calcium peroxide (CaO$_2$) [P3$_1$21, No. 152] was studied in HSE06, where its calculated band gap equals 5.42 eV.
intermetallic V$_2$MnGa [Ama2, No. 40] was studied in AM05, where its calculated band gap equals 0.00 eV.
Within r²SCAN, intermetallic Fe$_5$Co$_3$ [C2/m, No. 12] is found to have a calculated band gap of 0.00 eV.
Within PBEsol+D3, the cadmium boride Cd$_2$B [P-3m1, No. 164] (on the lattice of Mg2B) is found to have a calculated band gap of 0.00 eV.
Within HSE06, NaGdAs$_2$O$_7$ [C2, No. 5] is found to have a calculated band gap of 5.68 eV.
Within r²SCANh, the terbium silver telluride TbAgTe$_2$ [P-42$_1$m, No. 113] is found to have a calculated band gap of 1.62 eV.
Within vdW-DF3-opt2, the cesium lithium rhodium chloride Cs$_2$LiRhCl$_6$ [P-3m1, No. 164] is found to have a calculated band gap of 1.63 eV.
Within rVV10, ScTeI [P3m1] is found to have a calculated band gap of 1.21 eV.
In$_2$SiO$_3$ [I-42m, No. 121] was studied in r²SCAN, where its calculated band gap equals 0.00 eV.
Y$_6$P$_3$TeSe$_2$ [C2/m, No. 12] (on the lattice of Sc6P3TeSe2) was studied in PBEsol, where its calculated band gap equals 0.00 eV.
the cesium thallium chloride Cs$_3$TlCl$_6$ [P2$_1$/c, No. 14] was studied in r²SCAN+rVV10, where its calculated band gap equals 3.09 eV.
The (0001) surface of Ta3Te4 [P63/m] (5.3 Å film) was studied in HISS, where its calculated band gap equals 0.00 eV.